[r2SCAN meta-GGA] ordered Hf₀.₅Zr₀.₅Co in #123: occupation n_5d per Hf atom = 3.2, hafnium 5d band centre (filled states only, Fermi level at zero) = -2.52 eV, occupation n_4d per Zr atom = 3.2, zirconium 4d band centre (filled states only, Fermi level at zero) = -2.52 eV, occupation n_3d per Co atom = 7.7, cobalt 3d band centre (filled states only, Fermi level at zero) = -2.49 eV
[r2SCAN meta-GGA] AcRuAsH in P4/nmm: occupation n_6d per Ac atom = 2.0, occupation n_5f per Ac atom = 0.4, actinium 5f band centre (filled states only, Fermi level at zero) = -3.22 eV, occupation n_4d per Ru atom = 7.4, ruthenium 4d band centre (filled states only, Fermi level at zero) = -2.57 eV, occupation n_4s per As atom = 1.4
[r2SCAN meta-GGA] BaMg₂Ge in #129: occupation n_5p per Ba atom = 6.0, barium 5p band centre (filled states only, Fermi level at zero) = -14.06 eV, occupation n_4s per Ge atom = 1.7, germanium 4s band centre (filled states only, Fermi level at zero) = -8.29 eV, occupation n_4p per Ge atom = 4.5, germanium 4p band centre (filled states only, Fermi level at zero) = -2.03 eV
[r2SCAN meta-GGA] EuNiH₃ in #221: occupation n_1s per H atom = 1.1, hydrogen 1s band centre (filled states only, Fermi level at zero) = -5.97 eV